## Y3In3TiS8 [R-3m], at 300 K
r2SCAN+rVV10 results
force from third-order IFCs as % of that from second-order IFCs at classical thermal displacements: 19
four-phonon percentage of the total scattering rate of heat-carrying phonons: 25
percentage of κ<sub>lat</sub> carried by phonon coherences: 38

## mercury chromium sulfide [Fd-3m], T = 600 K
DFT (r2SCAN) results
force from third-order IFCs as % of that from second-order IFCs at classical thermal displacements: 24
four-phonon percentage of the total scattering rate of heat-carrying phonons: 15
percentage of κ<sub>lat</sub> carried by phonon coherences: 12

## CuAl5Te8 [C2], at 600 K
r2SCAN+rVV10 results
force from third-order IFCs as % of that from second-order IFCs at classical thermal displacements: 26
four-phonon percentage of the total scattering rate of heat-carrying phonons: 16
percentage of κ<sub>lat</sub> carried by phonon coherences: 5

## BiGaTeO6 [P312], at 300 K
DFT (r2SCAN) results
force from third-order IFCs as % of that from second-order IFCs at classical thermal displacements: 13
four-phonon percentage of the total scattering rate of heat-carrying phonons: 8
percentage of κ<sub>lat</sub> carried by phonon coherences: 4